DFT results

Compound  Symmetry  Case  Functional  Mean relative phonon linewidth at 300 K (BTE, r2SCAN+U, one element's mass changed) [%]  Fraction of κL due to wave-like tunneling at 300 K from the r2SCAN+U Boltzmann transport equation with one element's atomic mass altered [%]  Ratio of four-phonon to total scattering for heat-transporting modes at T = 300 K in an r2SCAN+U BTE calculation with the mass of one atomic species altered [%]  Phonon mean free path at 50% cumulative lattice thermal conductivity at 300 K (BTE, r2SCAN+U, one element's mass changed) [nm]
AlCr(BO3)2  R-3  temperature: 300, mass of: Al, mass: 52.0  Boltzmann equation in r²SCAN+U, with Al's mass set to 52  0.64  0.85  2.2  63.9